Simulation summary

With PBEsol, we obtain for TiWIrCu in P4mm a basal-plane ρλ of 11.13 10⁻¹⁶ Ω m² and a bulk resistivity × MFP, c direction of 17.71 10⁻¹⁶ Ω m².
Calculations on W$_{4}$CrGaB$_{2}$ in I4/mcm with r2SCAN yield a maximum on-site magnetic moment of 1.33 Bohr magnetons, a μ_0M_s of 0.00 T, a modulus of the electron spin polarization P(E$_{F}$) of 0.0 % and an energy by which FM order is favored over the best competing order of -27 meV per magnetic atom.
Calculations on LiMg$_{2}$AlTe$_{4}$ in I-4 (carriers: holes) with PBEsol, with HSE06's band energies yield an acoustic-phonon share of the inverse hole mobility 1/μ$_{h}$ (nearest 5%) of 10 % and a m*$_{DOS}$,h (HSE06 bands) of 0.94 m_0.
Calculations on K$_{2}$PtI$_{4}$ in P4/mmm with r²SCAN+rVV10 yield a mean atomic volume of 40 Å3/atom.
With r2SCAN, we obtain for NiVO3 in C2/m a mean atomic volume of 13 Å3/atom.
Calculations on Th$_{2}$O$_{2}$Te in I4/mmm with r2SCAN yield a ρ of 9.96 g/cm^3, a cohesive energy per atom of 6.86 eV atom⁻¹ and a N(E$_{F}$) of 0.604 per eV per atom.
With PBEsol, we obtain for ZrHfC$_{2}$ in P-6m2 a heat of formation of -0.6 eV atom⁻¹.
With PBE, we obtain for Pt2Ga3 in P-3m1 (+1.5% biaxial strain in the (0001) plane) a density of electronic states g(E) within roughly 0.2 eV on either side of the Fermi level of 0.226 states/eV per atom.